According to r2SCAN+U, SrFe2(SeO3)4 (space group P2/m) has a volume of the conventional unit cell of 275.9 Å³ and a number of atoms in the cell of 19.
According to PET-OMat-S (machine-learned potential), alpha-titanium has a volume of the conventional unit cell of 34.64 Å³ and a number of atoms in the cell of 2.